Computed values

crystal & symmetry & system & functional & long-wave refractive index by independent particles & long-wave birefringence by independent particles \\
\hline
Cs2Mg3Te4 & Ibam & gap: G0W0, wavelength: 589, thickness: 500 & r²SCAN+rVV10 with independent particles and G0W0's gap, at long wavelengths & 2.08 & 0.001 \\